First-principles data

Calculations on cubic tantalum germanide (TaGe) (space group P2₁3) with LAK yield a unit cell volume (Z = 4) of 137.3 Å³ and a volume per atom of 17.17 Å³.